Ti₆AlC₄ (Cmcm, #63) by r²SCAN -> ΔE_f -0.84 eV/atom
K₂LiTe₂ (C2/m, #12) by r2SCAN+rVV10 -> electron effective mass along an axis tilted 18 degrees from [101̄] 0.20 m0, conduction-band effective mass along b 2.0 m0, electron effective mass along an axis tilted 12 degrees from [101] 4.6 m0
InGaZnO₄ (P2/m, #10), (Mg(Zn)–Sn(Ga)) defect complex, ordered alloy structure by HSE06 -> magnetic moment (q = +1) 0 μ_B
SbTe (P-3m1) by HSE06 + SOC -> thermopower of the undoped material at 300 K assuming DOS-proportional scattering 11 uV/K, thermopower of the undoped material at 600 K assuming DOS-proportional scattering -17 uV/K, thermopower of the undoped material at 900 K assuming DOS-proportional scattering -11 uV/K
NiAu₂As₂ (P4/mmm, #123) by r2SCAN+rVV10 -> ΔE_f 0.07 eV/atom
InAl₃P₂As₂ (Amm2, #38), uniaxial [100] strain of +1.2% by GFN1-xTB (tight binding) -> average volume per atom 22.7 Å^3/atom
B22P3S4 (P-3m1) by MPB, on r2SCAN with the gap of HSE06 -> min. wavelength for anomalous dispersion (negative β_2) in a waveguide 505 nm
Ag₄Zn₂Al₅ (C2/m, #12) by r²SCAN -> elastic tensor component C11 188 GPa, elastic tensor component C12 64.8 GPa, elastic tensor component C13 72.4 GPa, elastic tensor component C22 104 GPa, elastic tensor component C23 72.7 GPa, elastic tensor component C33 167 GPa
Sr₃In₂Al₂ (C2/m, #12) by r²SCAN -> real part ε_1 of the complex permittivity for 633 nm light -2.0, imaginary part of the relative permittivity at 633 nm 16
PdPtAgZn (P4mm, #99) by r²SCAN -> bulk modulus B 162 GPa
LiSrCoF₆ (P2₁/c, #14) by r2SCAN+U and HSE06 -> frequency of the most intense IR-active phonon 490 cm⁻¹, integrated molar absorption coefficient of the strongest IR band 312 km/mol, total infrared absorption intensity 2483 km/mol, highest longitudinal-optic (LO) polar mode frequency 612 cm⁻¹
Sc₂Mg (Cmcm, #63) by r²SCAN -> interband ε_2 at 3 eV 8.4, interband ε_2 at 5 eV 4.8